Calculations on Ti2Ta2In (space group #139) with r2SCAN yield an energy above hull of 0.0 meV/atom, a cohesive energy of 5.69 eV/atom, a states at Fermi level of 0.91 per eV per atom, an unenhanced Sommerfeld coefficient of 10.70 mJ/(mol K²), a density of 10.44 g/cm³ and a formation energy with spin-orbit coupling of -0.153 eV/atom.
Calculations on Ba2AgZn3Ga4 (space group #115) with r2SCAN yield an energy above hull of 50 meV/atom, a cohesive energy of 2.62 eV/atom, a states at Fermi level of 0.50 per eV per atom, an unenhanced Sommerfeld coefficient of 11.7 mJ/(mol K²) and a density of 6.37 g/cm³.
With r2SCAN, we obtain for AuZr6N4 (space group #63) an energy above hull of 32 meV/atom, a cohesive energy of 6.71 eV/atom, a states at Fermi level of 0.38 per eV per atom, an unenhanced Sommerfeld coefficient of 9.8 mJ/(mol K²), a density of 8.28 g/cm³ and a formation energy with spin-orbit coupling of -1.567 eV/atom.
Calculations on Y2Mn2C3 (space group C2/m) with r2SCAN yield an energy above hull of 27 meV/atom, a cohesive energy of 5.71 eV/atom, a states at Fermi level of 0.37 per eV per atom, an unenhanced Sommerfeld coefficient of 6.09 mJ/(mol K²) and a density of 5.74 g/cm³.
Calculations on Ta6V3Co3C2 (space group #44) with r2SCAN yield an energy above hull of 10 meV/atom, a cohesive energy of 6.91 eV/atom, a states at Fermi level of 0.63 per eV per atom, an unenhanced Sommerfeld coefficient of 20.9 mJ/(mol K²), a density of 12.64 g/cm³ and a formation energy with spin-orbit coupling of -0.403 eV/atom.
With r2SCAN, we obtain for Y2MgGa2 (space group P4/mbm) an energy above hull of 18 meV/atom, a cohesive energy of 3.76 eV/atom, a states at Fermi level of 0.58 per eV per atom, an unenhanced Sommerfeld coefficient of 6.85 mJ/(mol K²) and a density of 4.86 g/cm³.
With r2SCAN, we obtain for Pt12ZnIn3 (space group #123) an energy above hull of 4 meV/atom, a cohesive energy of 5.21 eV/atom, a states at Fermi level of 0.82 per eV per atom, an unenhanced Sommerfeld coefficient of 30.7 mJ/(mol K²), a density of 18.04 g/cm³ and a formation energy with spin-orbit coupling of -0.378 eV/atom.
With r2SCAN, we obtain for VIr2Al8 (space group Immm) an energy above hull of 10 meV/atom, a cohesive energy of 4.96 eV/atom, a states at Fermi level of 0.14 per eV per atom, an unenhanced Sommerfeld coefficient of 3.7 mJ/(mol K²), a density of 6.58 g/cm³ and a formation energy with spin-orbit coupling of -0.623 eV/atom.